First-principles data

Sc3Ni2Si2 (Pbcm) by r2SCAN -> DOS(EF) 0.78 per eV per atom
Ba2Ag2Au4Al (I4/mmm) by r2SCAN -> DOS(EF) 0.33 per eV per atom
CaZn2Al6 (P4/mmm) by r2SCAN -> DOS(EF) 0.40 per eV per atom
CoNi15 (P4/mmm) by r2SCAN -> DOS(EF) 1.09 per eV per atom
AuIn2Ga2 (P4/mbm) by r2SCAN -> DOS(EF) 0.38 per eV per atom
Hf6CuZn5 (Immm) by r2SCAN -> DOS(EF) 0.54 per eV per atom
CaMgAu2Ga (I-4m2) by r2SCAN -> DOS(EF) 0.47 per eV per atom
BaAg2BSe4 (I-42m) by r2SCAN -> DOS(EF) 0.47 per eV per atom